Simulation summary

At the HSE06 level, C$_{17}$H$_{14}$N$_{2}$O (space group P$\bar{1}$) shows a computed band gap of 4.1 eV.

According to r2SCAN, the (111) surface of CuPO3F (space group P-1) (ending in OF over Cu, from the bulk band edges) has a surface electron affinity of 5.8 eV.

At the r2SCAN+rVV10 level, Ba$_{6}$AuSe$_{2}$I$_{3}$ (space group C2/m) shows an electrons per atom (filled shells, I 5p) of 5.7 and a band centre from the Fermi level (filled shells, I 5p) of -5.45 eV.

At the r2SCAN level, ScHf$_{2}$Zr$_{3}$ (space group P$\bar{6}$2m) shows a formation energy of 0.0 eV/atom.

According to r2SCAN, Hf2CAs (space group P63/mmc) has a formation energy of -1.1 eV/atom.

According to r2SCAN+rVV10, Ba$_{3}$Ge$_{2}$As$_{4}$ (space group C2/c) has a nearest neighbours (Ge–As) of 2.36 Å and a nearest neighbours (Ba–As) of 3.21 Å.

At the r2SCAN level, CaCu2Al9 (space group I41/amd) shows a width of hyperbolic range of 0.00 eV and a mean interband ε2 from 800 to 2500 nm of 96.

According to HSE06, Zr$_{2}$Mo$_{2}$CrC$_{5}$ (space group R3m) (-2% [0001] uniaxial strain) has a net magnetic moment of 0.2 μB/atom.

At the r2SCAN shifted to the HSE06 gap level, NaSr$_{2}$YF$_{8}$ (space group I$\bar{4}$m2) shows a refractive index at long wavelengths of 1.46, an electronic permittivity of 2.12, a refractive index at 589 nm of 1.46, a birefringence at long wavelengths of 0.002, a birefringence at 589 nm of 0.002 and a Abbe number of 100.

At the r2SCAN level, MnFe$_{2}$B$_{4}$ (space group Immm) shows a largest spin moment within a sphere of 2.41 μB.

According to r2SCAN, Ge→Te substitution at the NiGe(010)/Ge(001) junction interface (2D concentration of 1.55×10¹⁴ atoms per cm²) (remark: the Fermi level reaches a band edge; a lone dopant may differ; an idealized interface; this method failed its lab check) has a shift of the electron barrier (doped less clean) of -0.28 eV.

At the r2SCAN level, RbCd(NO$_{2}$)$_{3}$ (space group R3) shows a mean Bader basin volume (Rb) of 25.8 Å³, a mean Bader basin volume (Cd) of 14.4 Å³, a mean Bader basin volume (N) of 9.0 Å³ and a mean Bader basin volume (O) of 14.5 Å³.

At the revTPSS level, SnGeSeTe (space group R$\bar{3}$m) (R$\bar{3}$m configuration, 38% heteroatomic pairs) (remark: doubtful: it includes the strain energy of another functional's geometry) shows an energy relative to the R-3m order with 25% unlike pairs of -0.007 meV/atom.

At the r2SCAN shifted to the HSE06 gap level, RbCr3Se3 (space group P63/m) shows a computed onset above band gap of 0.01 eV, an onset of direct absorption at 10 per μm of 1.81 eV, a direct absorption at 589 nm of 15 per μm and an efficiency of an ideal solar cell 0.5 μm thick by direct absorption of 29.3 %.

At the r2SCAN level, Nb$_{2}$Pd$_{5}$Pt$_{5}$ (space group C2/m) shows a states at Fermi level with spin-orbit coupling of 0.53 per eV per atom.

According to r2SCAN + SOC, HfVGa (space group Imma) has a spin magnetisation of 0.06 T.

At the r2SCAN level, Rb$_{2}$Sn(IO$_{3}$)$_{6}$ (space group R$\bar{3}$) (calculated at 600 K) shows a frequency below which heat is carried (50%) of 35 cm-1 and a frequency below which heat is carried (90%) of 188 cm-1.

According to r2SCAN, Cl$_{2}$F$_{4}$RuTl$_{2}$ (space group P$\bar{1}$) has a field gradient Vzz (Cl) of 14.6 ×10²¹ V/m², a field gradient's asymmetry (Cl) of 0.33, a quadrupole coupling size (Cl) of 28.8 MHz and a highest NQR line (Cl) of 14.7 MHz.

According to r2SCAN, Sc$_{4}$GaGe$_{3}$O$_{4}$ (space group P$\bar{4}$2m) has a bulk modulus of 105 GPa.

According to r2SCAN, Ba$_{4}$Hg (space group I4/m) (keeping the Ba$_{4}$Zn lattice) has a lowest optical phonon at the zone centre (negative if imaginary) of 39.36 cm⁻¹.

At the r2SCAN level, ScGaS$_{3}$ (space group Pnma) shows an electrons per atom (filled shells, Sc 3d) of 1.6, an electrons per atom (filled shells, Ga 4s) of 0.9, a band centre from the valence band top (filled shells, Ga 4s) of -7.45 eV, an electrons per atom (filled shells, Ga 4p) of 1.7, an electrons per atom (filled shells, S 3p) of 4.7 and a band centre from the valence band top (filled shells, S 3p) of -1.99 eV.

According to r2SCAN, LaGd(PO4)2 (space group I-4m2) has a mean Bader basin volume (La) of 17.1 Å³, a mean Bader basin volume (Gd) of 14.3 Å³, a mean Bader basin volume (P) of 2.8 Å³ and a mean Bader basin volume (O) of 15.0 Å³.

At the r2SCAN, against HSE06's band edges level, interstitial P in Mg3BN3 (space group P4/mmm) shows a defect's acceptor level, above the valence-band top of 0.51 eV and a defect's deepest level, from the nearer band edge of 0.51 eV.

According to r2SCAN, LaYCr$_{2}$C$_{3}$ (space group Cm) has an elastic constant (C44) of 39.3 GPa, an elastic constant (C55) of 74.0 GPa, an elastic constant (C66) of 79.8 GPa, an elastic constant (C15) of -27.4 GPa, an elastic constant (C25) of 13.1 GPa and an elastic constant (C35) of 24.4 GPa.

At the r2SCAN+rVV10 level, Ga$_{2}$GeTe$_{4}$ (space group I$\bar{4}$) (remark: elastically unstable) shows an elastic constant (C16) of 1.5 GPa.

According to r2SCAN, Sc$_{5}$Ga$_{2}$As (space group Amm2) has a bulk modulus of 83 GPa.

According to r2SCAN, Ag5SnSe6 (space group C2/m) has an absorption of a small sphere in water (400 to 700 nm) of 22 μm²/μm³ and an absorption of a small sphere in water (700 to 1350 nm) of 9.4 μm²/μm³.

According to r2SCAN, Ni$_{2}$Rh$_{5}$Pt (space group I4/mmm) has a resistivity times mean free path along worst axis of 5.72 ×10⁻¹⁶ Ω m² and a spin polarisation of current of -9 %.

At the r2SCAN+rVV10 level, InGa$_{2}$NpCl$_{6}$ (space group R3) shows a net magnetic moment of 0.4 μB/atom.

According to HSE06, Cd$_{2}$SeS (space group P3m1) has a lattice constant a of 4.256 Å, a lattice constant c of 6.939 Å, a density of 5.124 g/cm³, a mean distance to the nearest neighbour of 2.578 Å and a mean distance from S to its 4 nearest neighbours of 2.570 Å.

At the r2SCAN level, Ho$_{2}$Be$_{2}$SiO$_{7}$ (space group P$\bar{4}$2$_{1}$m) (remark: signs depend on the cell's orientation) shows a piezoelectric strain coefficient (d14) of 6.5 pC/N and a piezoelectric strain coefficient (d36) of 3.2 pC/N.

According to r2SCAN+rVV10, NaSr$_{2}$PuTe$_{4}$ (space group P2/m) has a band centre from the valence band top (filled shells, Te 5p) of -1.74 eV.